Computed values

When MoZn7 [Fm-3m] is calculated with r2SCAN, the volume of the unit cell is 458.2 Å³, the number of formula units Z is 4 and the volume per atom is 14.32 Å³.

When ZrNiAuSi2 [I-4m2] is calculated with r2SCAN+rVV10, the volume of the unit cell (10 atoms) is 151.5 Å³ and the volume per atom is 15.15 Å³.

We ran PBEsol on TiIr5P [P4/mmm] and found that its volume of the unit cell is 99.14 Å³, its number of formula units Z is 1 and its volume per atom is 14.16 Å³.

We ran r2SCAN on MgMoSe4 [P2/c] and found that its volume of the unit cell (12 atoms) is 282.6 Å³.

We ran PBE on BaSrHfNbO6 [P4_2/mmc] and found that its volume of the unit cell (20 atoms) is 281.2 Å³.

When Al4SiC4 [P63mc] is calculated with r2SCAN, the volume of the unit cell (18 atoms) is 201.1 Å³.

When Li3PO4 [I-42m] is calculated with PBEsol, the volume of the unit cell (Z = 2) is 154.0 Å³.

When LiNbRuPb [F-43m] is calculated with r2SCAN, the volume of the unit cell is 261.1 Å³ and the number of atoms in the cell is 16.

When YCo3B2 [P6/mmm] is calculated with r2SCAN, the volume of the unit cell is 64.26 Å³ and the number of formula units Z is 1.

We ran r2SCAN+rVV10 on Nd4Cu3Bi8 [P-4m2] and found that its volume of the unit cell is 401.7 Å³ and its number of formula units Z is 1.

We ran HSE06 on Cs4Mg2SnSi [Amm2] and found that its volume of the unit cell (16 atoms) is 727.3 Å³ and its volume per atom is 45.46 Å³.

We ran r2SCAN+SOC on TaZnGe2 [P4/nmm] and found that its volume of the unit cell is 128.4 Å³ and its number of formula units Z is 2.